Computed values

- monoclinic NaSrOsTcO₆ in No. 4: r²SCAN net moment per formula unit 0.00 μB
- rhombohedral K₄Pu₃TiSe₈ in No. 166: r2SCAN+rVV10 net moment per formula unit 16.0 μB
- tetragonal Cs₄NaNp₃O₁₂ in No. 139: r2SCAN+U net moment per formula unit 0.00 μB
- rhombohedral Ni₄InO₈ in No. 166: r²SCAN (remark: the magnetic order is undecided) net moment per formula unit 0.00 μB
- monoclinic KInPu₂Cl₈ in No. 10: r2SCAN+rVV10 net moment per formula unit 10.00 μB
- monoclinic Ag₇Ga₅ in No. 12: PBEsol net moment per formula unit 0.00 μB
- tetragonal CeLu₂In₃ in No. 123: PBEsol (remark: another spin order may be lower) net moment per formula unit 1.10 μB
- rhombohedral Ni₁₈GaO₃₈ in No. 148: r²SCAN (remark: the magnetic order is undecided) net moment per formula unit 0.97 μB
- V3B4 in P42/nmc: r²SCAN net moment per formula unit 0.00 μB
- Sc3Hf3Hg2PbB8N in P31m: r²SCAN net moment per formula unit 0.00 μB
- orthorhombic YMnRuGe₂ in No. 22: HSE12 (remark: another spin order may be lower) net moment per formula unit 3.29 μB
- tetragonal NiPoF₆ in No. 87: r2SCAN+U net moment per formula unit 0.00 μB